Simulation summary

Lu6WO12 (space group R-3), interstitial H / r2SCAN with HSE06 band edges / ZPL position for hole capture by a center of charge 0 3.29 eV / reorganization energy for hole capture by the q = 0 defect 0.89 eV / mean phonon energy Eph for capture of a hole by the 0 charge state 74 meV / Huang–Rhys factor (lower bound) for hole capture in the 0 charge state 12.1 / classical hole capture barrier (q = 0) 1.60 eV / PL band maximum ħω_max for radiative capture of a VBM hole in charge state 0 2.39 eV